When C16H14S4 (P21/c) is calculated with r²SCAN+rVV10, the hole eff. mass (3° from a) is 2.8 m_0, the hole mass along the b-axis is 8.0 m_0 and the mh* (3° from c*) is 18 m_0.